Computed values

Ti5Al2Sb (I4/mcm) by r2SCAN -> net spin moment 0.00 Bohr magnetons per atom